W2Si in Fddd by r2SCAN, from the optical spectrum => plasma energy of the free electrons 3.36 eV
Re2MoTi in R3m by r2SCAN, from the optical spectrum => plasma energy of the free electrons 3.36 eV
CoFe3Pa2 in Cm by r2SCAN, from the optical spectrum => plasma energy of the free electrons 1.85 eV
GaZr4C2 in Cmcm by r2SCAN, from the optical spectrum => plasma energy of the free electrons 3.38 eV
Ga2Sc7Te2 in C2/m, wavelength: 633, thickness: 10 by PBEsol, from the optical spectrum => plasma energy of the free electrons 1.64 eV